At the r²SCAN level, orthorhombic MnTiB3 (Cmcm) shows a magnetic moment of 0.00 μB/atom.